Task: estimate the OFR2 result for InP (+2.4% [110] uniaxial strain).
Answer: strain energy E$_s$ 3.743 meV per atom and uniaxial stress (tension positive) 2.000 GPa

Task: estimate the DFT (r2SCAN) result for CsY(SeO$_4$)$_2$ (space group P$\bar{3}$).
Answer: mean Bader basin volume V$_{Bader}$ of Cs 37.5 Å3, mean Bader basin volume V$_{Bader}$ of Y 12.6 Å3, mean Bader basin volume V$_{Bader}$ of Se 8.5 Å3 and mean Bader basin volume V$_{Bader}$ of O 18.6 Å3

Q: What does PET-OMat-S (machine-learned potential) give for Cd2MgSe3 (space group Imm2)?
A: The softest optical mode frequency at q = 0 (negative if unstable) is 44.14 cm-1, the κ$_l$,avg (300 K) is 5.757 W m-1 K-1 and the isotopically pure lattice thermal conductivity κ$_{pure}$ at 300 K, averaged over x, y and z is 5.884 W m-1 K-1.

Q: What does Stillinger-Weber (force field) give for Hg2Zn2Se3Te (space group Cm) (+1.2% biaxial strain in the (001) plane) (remark: without LO-TO splitting)?
A: The highest-frequency Γ mode without LO–TO splitting is 301 cm-1.

Q: What does r²SCAN+SOC give for Ag$_2$SbTe (space group P$\bar{6}$m2)?
A: The E$_{form}$ is 0.07 eV/atom.

Task: estimate the r²SCAN with HSE06 band edges result for a Ge$_{P}$ center in BaPt$_2$P$_3$ (space group P2$_1$/c) (site 4e, (x, y, z) = (0.28, 0.62, 0.58), μ limit with the lowest defect E$_{form}$) (remark: further charges may be stable).
Answer: ΔH$_f$ (E$_F$ = E$_{VBM}$ + E$_g$/2) 0.58 eV

Q: What does DFT (r2SCAN) give for PtPdZn (space group I4mm)?
A: The ρ$_{ab}$ (phonon-limited, 300 K) is 3.346 micro-ohm cm, the phonon resistivity ρ$_{ph}$ parallel to c at T = 300 K is 5.398 micro-ohm cm, the λ$_{ep}$ is 0.173 and the electron MFP at 300 K is 24.18 nm.

Task: estimate the DFT (r2SCAN) result for Tl$_2$PbMo$_2$O$_8$ (space group R$\bar{3}$m).
Answer: main component V$_{zz}$ of the EFG tensor at Tl -13.0 ×10²¹ V/m², Tl-site field-gradient asymmetry parameter 0.00, main component V$_{zz}$ of the EFG tensor at Pb -18.2 ×10²¹ V/m², Pb-site field-gradient asymmetry parameter 0.00, main component V$_{zz}$ of the EFG tensor at Mo 3.83 ×10²¹ V/m² and Mo-site field-gradient asymmetry parameter 0.00

Q: What does DFT (r2SCAN) give for YbThGe$_2$O$_7$ (space group C2)?
A: The mean Bader basin volume V$_{Bader}$ of Yb is 15.3 Å3, the mean Bader basin volume V$_{Bader}$ of Th is 19.2 Å3, the mean Bader basin volume V$_{Bader}$ of Ge is 8.0 Å3 and the mean Bader basin volume V$_{Bader}$ of O is 16.1 Å3.

Q: What does DFT (r2SCAN) give for amorphous C$_{10}$Si$_{10}$Ta$_{40}$W$_{40}$ alloy (remark: a learned potential made the glass; this method failed its lab check)?
A: The κ$_{tot}$ at 600 K is 9.14 W m-1 K-1.

Task: estimate the PET-OMat-S (machine-learned potential) result for TiIrCoGe (space group I-4m2).
Answer: softest optical mode frequency at q = 0 (negative if unstable) 116.5 cm-1

Task: estimate the DFT (r2SCAN) result for Hf$_4$InSn (space group Cmmm).
Answer: intraband plasma frequency 3.77 eV, rms band velocity at the Fermi level 4.11 ×10⁵ m/s, resistivity–mean free path product (ρλ) 15.5 ×10⁻¹⁶ Ω m², smallest intraband plasma frequency 3.01 eV, largest principal value of ω$_p$ 4.10 eV and ρ$_{0λ}$ along the best axis 13.0 ×10⁻¹⁶ Ω m²